First-principles data

rock-salt AgF [Fm-3m]; HSE06 with spin-orbit coupling where it matters, at 300 K; m*_DOS,h (HSE06): 16.39 m_e
beryllium phosphide (BeP2) [#15]; HSE06 with spin-orbit coupling where it matters, at 300 K; m*_DOS,h (HSE06): 0.66 m_e
GaSiTe [#166]; HSE06 with spin-orbit coupling where it matters, at 300 K; m*_DOS,h (HSE06): 0.34 m_e